At the SevenNet-0 (machine-learned potential) level, BaSrPb₂Sb₂O (Imm2, no. 44) shows a unit-cell volume (14 atoms) of 435.4 Å³.

According to LDA, HgBe₂S₃ (P3m1, no. 156) has a unit-cell volume of 101.2 Å³ and a number of formula units Z of 1.

According to LDA, Si4C3Ge (P3m1) has a cell volume of 101.1 Å³, a number of formula units Z of 1 and a volume per atom of 12.64 Å³.

According to r2SCAN, V₃MoRu₂ (P3̄m1, no. 164) has a conventional cell volume (Z = 1) of 81.60 Å³.